Computed values

| crystal | space group | system | observed | functional | resistivity at 300 K [μΩ cm] |
|---|---|---|---|---|---|
| NbTaN | P3m1 | - | - | PBEsol | 14 |
| L12 Al3Sc | Pm-3m | - | - | PBEsol | 6 |
| ZnBa | Pm-3m | - | - | PBEsol | 24 |
| Al2TaZr | P4/mmm | - | - | PBEsol | 17 |
| gamma-AlTi | P4/mmm | biaxial ε_∥ = +3%, (001) plane | unstrained AlTi (phase not stated): resistivity = 48.5 μΩ cm (fused sample) | PBEsol | 20 |
| ScSe | P63/mmc | at the lattice parameters of ScTe | - | r²SCAN | 90 |
| PbAuCa2 | P4/mmm | - | - | r²SCAN | 17 |
| B1 TiC | - | - | resistivity = 50 μΩ cm (293 K) | PBEsol | 12 |
| Sn5Na | Pmmm | - | - | r²SCAN | 20 |
| rock-salt ScSb | - | +1% biaxial strain parallel to (110), zero out-of-plane strain | - | PBEsol | 16 |
| CuLi3 | Pm-3m | - | - | PBEsol | 14 |
| VTa3C2 | P3m1 | - | - | PBEsol | 25 |
| Ca2MgAg3 | R-3m | - | - | PBEsol | 10 |
| CuPt2 | P-3m1 | at the lattice parameters of Al2Cu | - | PBEsol | 10 |
| rock-salt NbC | - | - | resistivity = 51.1 μΩ cm (298 K) | PBEsol | 18 |
| BePd3 | P4/mmm | - | - | PBEsol | 5 |